1. Zn2TeSe [R3m], Te on Zn's site, site 3a at 0 0 0: r2SCAN+rVV10 with HSE06 band edges unpaired electrons (charge +2) 0.00, unpaired electrons (charge +1) 1, unpaired electrons (charge 0) 0.00, unpaired electrons (charge -1) 1, unpaired electrons (charge -2) 0.00
2. AgAl3As2Se2 [P-4m2, #115], arsenic-on-aluminum antisite defect (AsAl), Wyckoff 1d, x = 0, y = 0, z = 0.5: r2SCAN with HSE06 band edges (remark: further charges may be stable) unpaired electrons (charge +1) 1, unpaired electrons (charge 0) 0.00
3. Sr3GaN3 [P6_3/m, #176], native gallium interstitial (Ga_i): r2SCAN with HSE06 band edges (remark: further charges may be stable) unpaired electrons (charge +3) 0.00, unpaired electrons (charge +2) 1, unpaired electrons (charge +1) 0.00
4. KNaSmTaO5 [P4/nmm], Na on K's site: r2SCAN with HSE06 band edges unpaired electrons (charge +1) 1, unpaired electrons (charge 0) 0.00
5. Cs2Pd(N3)4 [P2_1/c, #14], oxygen incorporated on the nitrogen sublattice (ON), Wyck. 4e, frac. coords [0.23, 0.52, 0.08]: r2SCAN with HSE06 band edges unpaired electrons (charge +1) 0.00, unpaired electrons (charge 0) 1, unpaired electrons (charge -1) 0.00
6. SrCuSeF [P4/nmm, #129], hydrogen interstitial (H_i): r2SCAN with HSE06 band edges unpaired electrons (charge +1) 0.00, unpaired electrons (charge 0) 1, unpaired electrons (charge -1) 0.00
7. BaTe [P63/mmc], K on Ba's site: r2SCAN+rVV10 with HSE06 band edges (remark: further charges may be stable) unpaired electrons (charge 0) 1, unpaired electrons (charge -1) 0.00
8. Ba2(BO3)Br [P-3m1, #164], oxygen vacancy (VO): r2SCAN with HSE06 band edges (remark: further charges may be stable) unpaired electrons (charge +2) 0.00, unpaired electrons (charge +1) 1, unpaired electrons (charge 0) 0.00